First-principles data

| compound | space group | case | functional | remark | theoretical Eg^dir [eV] |
|---|---|---|---|---|---|
| Ag2ClI | P3m1 | +1.5% uniaxial strain along [11-20] | HSE | - | 1.645 |
| ordered Hg₀.₂₅Cd₀.₇₅Se₀.₅Te₀.₅ | Cmm2 | - | LDA | doubtful: the gap is so narrow that the bands may be crossed or inverted | 0.019 |